| Crystal | Functional | Remark | Theoretical insulator bandgap Eg [eV] |
|---|---|---|---|
| a-SiO₁.₇₁N₀.₁₉ in contact with 4H-SiC | dielectric-dependent PBE0 | a learned potential made the glass | 8.546 |
| a-La₀.₆Hf₀.₄O₁.₇ in contact with GaN | dielectric-dependent PBE0 | a learned potential made the glass | 5.67 |
| a-Hf₂La₂O₇ in contact with InGaP₂ | dielectric-dependent PBE0 | a learned potential made the glass; this method failed its lab check | 5.764 |
| amorphous HfO2 on InGaSb2 | dielectric-dependent PBE0 | a learned potential made the glass; this method failed its lab check | 6.233 |
| a-Si₀.₉Ge₀.₁O₂ in contact with 4H-SiC | dielectric-dependent PBE0 | a learned potential made the glass | 9.244 |
| amorphous Sc1O0.91N0.39 on 4H-SiC | dielectric-dependent PBE0 | a learned potential made the glass | 3.97 |
| a-Ta₀.₈Zr₀.₂O₂.₄ in contact with 4H-SiC | dielectric-dependent PBE0 | a learned potential made the glass | 5.56 |
| amorphous B0.8Ti0.2O1.6 on GaN | dielectric-dependent PBE0 | a learned potential made the glass | 7.388 |
| a-Mg₀.₇Hf₀.₃O₁.₁₁N₀.₁₂ in contact with 4H-SiC | dielectric-dependent PBE0 | a learned potential made the glass | 5.110 |
| a-AlScO₃ in contact with 4H-SiC | dielectric-dependent PBE0 | a learned potential made the glass | 6.533 |